Computed values

Formula; Space group; System; Theory; E_ads(H) from BEEF-vdW [eV]
HfTaC2; R-3m; (10-14) surface; BEEF-vdW, on RPBE's structures; 0.15